Simulation summary

- Zr4C2AsS (space group P-6m2): r²SCAN CIE 1976 lightness 69, CIELAB a* 7, colour coordinate b* -2, C* value in CIELAB color space 8
- Yb-Sn compound YbSn (space group No. 123): r²SCAN N(EF) including spin-orbit coupling 0.91 per eV per atom
- chalcopyrite BeGeP₂, Co_Ge, at the chemical potential limit most favorable to the defect: r²SCAN with HSE06 band edges defect formation energy with EF halfway between the VBM and CBM 1.84 eV
- MoSTe/gallium selenide heterobilayer: r²SCAN+rVV10 interlayer adhesion energy 14.67 meV Å⁻², interlayer distance 3.706 Å, interface dipole potential step -0.055 eV
- Ba-Au-Al compound BaAuAl₂ (space group No. 63): PBEsol with spin–orbit coupling electron-phonon coupling strength 0.38, percentage of the electron-phonon coupling constant λ from the three lowest branches 17 %, superconducting Tc 0.16 K, anisotropic superconducting transition temperature 0.19 K, Tc^McMillan 0.20 K, Tc (Allen-Dynes) 0.20 K
- Ca2Pd2Pt (space group C2/c): r²SCAN ⟨q_Bader⟩(Ca) 1.38 e, ⟨q_Bader⟩(Pd) -0.79 e, ⟨q_Bader⟩(Pt) -1.18 e
- indium oxybromide/WSeTe heterobilayer: r²SCAN+rVV10 with HSE06 band edges CBO (InOBr relative to WSeTe) -1.08 eV
- cesium thallium chloride Cs₂Tl₃Cl₅ (space group No. 12), (100) surface plane, 6.7-Å-thick slab: HISS conduction band minimum below the vacuum level 1.7 eV
- B₂Ba₂MgO₆ (space group No. 166), Si_B, at the chemical potential limit most favorable to the defect: r²SCAN with HSE06 band edges formation energy E_f of the defect with charge 0 for a Fermi level at the top of the valence band 2.42 eV, formation energy E_f of the defect with charge -1 for a Fermi level at the top of the valence band 5.90 eV
- Sr3CdO4 (space group Pm-3m): optB88-vdW theoretical direct gap Eg,dir 0.613 eV
- rubidium indium telluride RbInTe₂ (space group No. 140): an independent-particle absorption spectrum (r²SCAN+rVV10, shifted to HSE06's gap) Δn(ω→0) in the IPA 0.271, difference in optical absorption threshold between polarizations 0.13 eV, index of refraction n(λ → ∞) at the independent-particle level 2.56, ε∞ (IPA) 6.57, theoretical maximum solar cell efficiency for a film 50 nm thick 4.2 %, theoretical blueshift of the optical absorption onset from the electronic band gap 0.77 eV
- ferrous titanate (space group No. 2): the RPA on the spins' coupling (on r²SCAN+U's orbitals) (remark: too small to rank the orders) E_AFM − EFM (RPA) -4 meV per magnetic atom
- MnO₂₄P₆V₃ (space group No. 1): r²SCAN+U single-crystal elastic constant C24 6.4 GPa, single-crystal elastic constant C25 2.6 GPa, single-crystal elastic constant C26 -3.7 GPa, single-crystal elastic constant C34 -1.1 GPa, single-crystal elastic constant C35 3.0 GPa, single-crystal elastic constant C36 -1.5 GPa
- strontium magnesium bismuth fluoride SrMgBiF (space group No. 129), positive charge carriers (holes): HSE06 with spin–orbit coupling thermoelectric power at 900 K and a carrier density of 1e+18 cm⁻³ 412 uV/K, thermoelectric power at 900 K and a carrier density of 1e+19 cm⁻³ 391 uV/K, thermoelectric power at 900 K and a carrier density of 1e+20 cm⁻³ 214 uV/K, thermoelectric power at 900 K and a carrier density of 1e+21 cm⁻³ 105 uV/K
- La-Rh-Ag compound La₁₁Rh₄Ag₉ (space group No. 65): r²SCAN E_form -0.4 eV per atom
- alpha-lithium orthoborate, Ce_Li, crystallographic site 4e, x/a = 0.01, y/b = 0.23, z/c = 0.48: r²SCAN with HSE06 band edges (remark: further charges may be stable) (0/-2) transition level above the valence band 6.33 eV, (0/-2) transition level below the conduction band 0.94 eV
- glassy SnInZnOx (Sn:In:Zn = 68:16:16): r²SCAN+rVV10 (remark: a learned potential made the glass) mass density 6.51 g/cc
- titanium platinum silicide TiPtSi (space group No. 62): r²SCAN vibrational free energy at 50 K 43 meV/atom, vibrational free energy at 100 K 40 meV/atom, vibrational free energy at 200 K 26 meV/atom, vibrational free energy at 298 K 3 meV/atom, vibrational free energy at 600 K -110 meV/atom, vibrational free energy at 1000 K -318 meV/atom
- Ba₂F₂Po (space group No. 139): HSE theoretical Eg^dir 2.89 eV, theoretical band gap in the presence of spin-orbit coupling 2.14 eV, theoretical min. direct gap (incl. SOC) 2.16 eV
- forsterite (Mg2SiO4) (space group Pnma), Al on Si's site: the study of a defect (r²SCAN, along one configuration coordinate) defect emission linewidth (FWHM) at T = 300 K 0.79 eV, HR factor of the defect 20.2
- K₆O₇Si₂ (space group No. 14), V_K, Wyck. 4e, frac. coords 0.47 0.15 0.09, defect's lowest-energy growth limit: r²SCAN with HSE06 band edges (remark: further charges may be stable) defect formation energy with EF halfway between the VBM and CBM -0.12 eV
- α-tungstic oxide (space group No. 129), positive charge carriers (holes): HSE06 with spin–orbit coupling thermoelectric power at 600 K and a carrier density of 1e+18 cm⁻³ 717 uV/K, thermoelectric power at 600 K and a carrier density of 1e+19 cm⁻³ 518 uV/K, thermoelectric power at 600 K and a carrier density of 1e+20 cm⁻³ 320 uV/K, thermoelectric power at 600 K and a carrier density of 1e+21 cm⁻³ 126 uV/K
- silver copper fluoride AgCuF₆ (space group No. 148), ε_biax = +2.4% in the (112̄0) plane: HISS frequency of the lowest Γ-point optical mode (negative values denote imaginary frequencies) 103.6 cm^-1
- Zr2Pd9Zn (space group P4/mmm): r²SCAN electric field gradient Vzz at Zr -0.03 ×10²¹ V/m², electric field gradient Vzz at Zn 0.48 ×10²¹ V/m², EFG asymmetry (Zn) 0.00, magnitude of CQ(Zn) 1.43 MHz, highest pure quadrupole resonance frequency of zinc 0.428 MHz
- Mg8SnBi2 (space group C2/m): r²SCAN 5s-projected electron count per Sn site in the occupied bands 1.8, mean energy of the filled tin 5s states measured from the Fermi level -7.54 eV, 5p-projected electron count per Sn site in the occupied bands 4.1, mean energy of the filled tin 5p states measured from the Fermi level -2.83 eV, 6s-projected electron count per Bi site in the occupied bands 1.9, mean energy of the filled bismuth 6s states measured from the Fermi level -11.35 eV
- yttrium plutonium oxide YPuO₅ (space group No. 15): r²SCAN unsigned on-site spin magnetic moment (Pu, w/ SOC) 0.95 μ_B
- Hf3Zn3C (space group Fd-3m): r²SCAN ⟨q_Bader⟩(Hf) 1.49 e, ⟨q_Bader⟩(Zn) -0.70 e, ⟨q_Bader⟩(C) -2.35 e
- thallium lead fluoride TlPbF₃ (space group No. 161): r²SCAN electron effective mass in the ab plane 1.1 m0, me*[001] 0.92 m0
- Fm-3m Al(110) on Fm-3m Li2Se(110), fit 3: r²SCAN+rVV10 with HSE06 band edges (remark: this method failed a lab check: a barrier's change between two metals on one substrate) n-type Schottky barrier 1.15 eV, p-type Schottky barrier 2.52 eV
- cesium lead gallium fluoride CsPb₂GaF₈ (space group No. 2): r²SCAN E_form -2.8 eV per atom
- Ca-Ni-Rh-Sn compound Ca₂NiRhSn₄ (space group No. 38): r²SCAN shear elastic modulus 36.5 GPa, E-modulus 93.1 GPa, Poisson's ratio 0.28, ρ 6.78 g/cc, bulk modulus B 66.8 GPa, elastic anisotropy (universal index) 0.74
- nickel nitride (space group No. 182): anisotropic Eliashberg theory in r²SCAN anisotropic Eliashberg Tc (r2SCAN, with any spin-orbit correction) 0.0 K